First-principles data

CaHoCuSe3 [Cmcm] by DFT-HSE06 (remark: 4f levels left out) → calculated minimum vertical gap between the valence and conduction bands 2.11 eV
CaO2 [C2/c] by DFT-r2SCAN → formation energy relative to the convex hull 0.0 meV atom⁻¹, E_coh 4.75 eV/atom, volumetric mass density 3.15 g/cm3; vs observed: CaO2 (I4/mmm): density = 3.23 g/cm³
SrLaMgTaO6 [Pc], Al on Mg's site, in the growth that favours it most by r²SCAN with HSE06 band edges (remark: further charges may be stable) → defect formation energy ΔH_D,q (q = +1, E_F = E_V) -3.71 eV, defect formation energy ΔH_D,q (q = 0, E_F = E_V) 1.25 eV
K3AgMg2F9 [C2/m] by r²SCAN shifted to the HSE06 gap → calculated blueshift of the absorption onset from the bandgap 0.39 eV, absorption threshold for vertical transitions at α = 10 μm⁻¹ 3.32 eV, direct absorption coefficient at 589 nm 0.00 per μm, limiting efficiency of a 0.5-micrometre-thick solar cell based on the direct absorption spectrum 3.0 %
Y2B2O [R-3m] by DFT-r2SCAN → B_0 161 GPa
LiHf2Ti [P4/mmm] by DFT-PBEsol → lowest Γ-point phonon frequency excluding acoustic modes (imaginary reported as negative) 79.87 1/cm
Ba2PdAu [P4/mmm] by DFT-r2SCAN → calculated band gap in the presence of spin-orbit coupling 0.00 eV
SnMo2CGe2 [I-4m2] by DFT-HSE06 (remark: without LO-TO splitting) → highest-frequency Γ mode without LO–TO splitting 658 1/cm
Hf2CuSi [P2_1/m] by DFT-r2SCAN → DOS at E_F 0.72 per eV per atom
(SrxCa1−x)2CuO3 (x = 0.25) [Immm], random solid solution by DFT-r2SCAN → alloy formation energy relative to the end members 11.6 meV atom⁻¹, interaction parameter Ω 0.186 eV per shared site, net spin moment m_s 0.00 μB per atom, volumetric mass density 4.61 g/cm3, relative volume deviation from Vegard's law 0.2 %
BaSeF [C2/m] by DFT-HSE06 → electronic dielectric constant 3.84, optical index n 1.96, birefringence magnitude 0.148, normal-incidence reflectance below the band gap 0.105, electronic polarizability 8.39 Å³ per formula unit
CrB-type SrSi [Cmcm] by r²SCAN+rVV10 → net spin moment 0.0 μB per atom